Ba3Al2SnGe (Imm2) was studied in r²SCAN, where its imaginary part of the interband dielectric function at 3 eV equals 12 and its imaginary part of the interband dielectric function at 5 eV equals 5.3.

MnInAlSe4 (I-4) (T/K = 300) was studied in r2SCAN+rVV10, where its 50% thermal conductivity accumulation frequency at 100 nm grain size equals 41 cm-1 and its 90% thermal conductivity accumulation frequency at 100 nm grain size equals 84 cm-1.

Within PET-OMat-S (machine-learned potential), RuBi2 (Pnnm) is found to have a lowest zone-center optical phonon frequency (negative if imaginary) of 58.59 cm-1.

MgCd2Se2S (Cmc21) was studied in Boltzmann equation in r2SCAN+rVV10, where its fraction of the phonon thermal conductivity carried by interband tunneling at 300 K (r2SCAN BTE) equals 2.22 %, its ratio of maximum to minimum directional lattice thermal conductivity at 300 K from the Boltzmann transport equation with the r2SCAN functional equals 1.14, its lattice thermal conductivity along the least conductive direction at 300 K (BTE, r2SCAN) equals 3.89 W m⁻¹ K⁻¹, its mean relative phonon linewidth at 300 K (BTE, r2SCAN) equals 1.76 % and its average κ_L at 300 K (BTE, r2SCAN) equals 4.15 W m⁻¹ K⁻¹.

amorphous tin aluminum gallium oxide (Sn0.39Al0.31Ga0.3O1.695) was studied in r2SCAN+rVV10 (remark: a learned potential made the glass), where its c_v (harmonic, 100 K) equals 0.174 J/(g K), its c_v (harmonic, 150 K) equals 0.274 J/(g K), its c_v (harmonic, 200 K) equals 0.356 J/(g K), its c_v (harmonic, 250 K) equals 0.420 J/(g K), its c_v (harmonic, 300 K) equals 0.468 J/(g K) and its c_v (harmonic, 400 K) equals 0.532 J/(g K).

Within PET-MAD-S 1.6+D3(BJ) (machine-learned potential), TiSi4C5 (I-4m2) is found to have a lowest zone-center optical phonon frequency (negative if imaginary) of 168.4 cm-1, an average lattice thermal conductivity at 300 K of 174.8 W m⁻¹ K⁻¹, a phonon thermal conductivity perpendicular to the c-axis at 300 K of 217.3 W m⁻¹ K⁻¹ and a κ_l,avg (300 K, no isotope scattering) of 200.7 W m⁻¹ K⁻¹.

In2Al (C2/c) was studied in r²SCAN, where its CIELAB lightness equals 96, its a* equals 0.00, its b* equals 0.00 and its chroma C* equals 0.00.

Sc2Ru5ZnB2 (P4/mbm) was studied in r²SCAN, where its imaginary part of the interband dielectric function at 3 eV equals 16 and its imaginary part of the interband dielectric function at 5 eV equals 10.

Within r2SCAN+rVV10, Cs2YAgAt6 (Fm-3m) is found to have a main component V_zz of the EFG tensor at Cs of 0.00 ×10²¹ V/m², a main component V_zz of the EFG tensor at Y of 0.00 ×10²¹ V/m², a main component V_zz of the EFG tensor at Ag of 0.00 ×10²¹ V/m², a main component V_zz of the EFG tensor at At of 50.9 ×10²¹ V/m² and an astatine electric field gradient (EFG) asymmetry parameter of 0.00.

Within GGA-PBEsol, L12 TiCo3 (+1.5% biaxial strain parallel to (001)) is found to have a near-Fermi-level density of states (DOS, window half-width ≈ 0.2 eV) of 1.259 states/eV per atom, a ⟨v_F⟩ of 2.310 10⁵ m/s, an electron spin polarization in an energy window around E_F of -54.19 %, a largest on-site spin moment of 1.087 μB, a strain energy per atom of 3.566 meV atom⁻¹ and a mean biaxial stress (tension positive) of 3.396 GPa.

NaAlO2 (Pna2_1) (T/K = 600) was studied in r²SCAN, where its third-order anharmonic force in classically sampled thermal configurations as a percent of the harmonic force equals 23, its percent 4-phonon contribution to τ⁻¹ of heat-carrying phonons equals 14 and its wave-like tunneling share of κ_L in percent equals 18.

TlGeS2 (Pnma) was studied in r2SCAN+rVV10, where its distance between the nearest germanium and sulfur atoms equals 2.16 Å, its distance between the nearest thallium and sulfur atoms equals 3.08 Å and its distance between the nearest thallium and germanium atoms equals 3.13 Å.

MgHf2Ga2 (P4/mbm) was studied in r²SCAN, where its ΔE_f equals -0.45 eV per atom.

La2LuNi2 (Cmmm) was studied in MACE-MPA-0 (machine-learned potential), where its G_H equals 19.97 GPa, its E_Hill equals 53.31 GPa, its Hill-averaged Poisson ratio equals 0.335, its polycrystalline longitudinal sound velocity equals 3.219 km/s, its transverse wave speed c_T in a polycrystalline solid equals 1.605 km/s and its Θ_D (elastic) equals 184.8 K.

Nb3Ru3Pd2 (Pmmm) was studied in r²SCAN, where its ⟨V_Bader⟩(Nb) equals 13.3 Å^3, its ⟨V_Bader⟩(Ru) equals 16.4 Å^3 and its ⟨V_Bader⟩(Pd) equals 16.7 Å^3.

Within r2SCAN+D3(BJ), AgSbS2 (Pnma) is found to have a ΔE_f of -0.29 eV per atom. Measurements on AgSbS2 (phase not stated) find a formation enthalpy of -103 kJ/mol (298 K, EMF).